Calculated properties

1. zinc-blende ZnSe: r²SCAN powder d 19.7 pm/V, largest d with pump and harmonic polarised alike 26.9 pm/V, refractive index 2.531, Miller ratio 0.124 pm/V; vs observed: refractive index 2.43 (below the gap)
2. Al1 La3 O6 in Cmc2₁, No. 36: r²SCAN powder d 0.98 pm/V, largest d with pump and harmonic polarised alike 1.52 pm/V, Miller ratio 0.040 pm/V
3. Ba1 Cu2 S3 Se1 Sn1 in P1, No. 1: r²SCAN powder d 56.3 pm/V, largest d with pump and harmonic polarised alike 78.6 pm/V, Miller ratio 0.256 pm/V
4. Nb1 Ni2 Sc1 Sn2 in R3m, No. 160: r²SCAN powder d 122 pm/V, largest d with pump and harmonic polarised alike 290 pm/V, Miller ratio 0.015 pm/V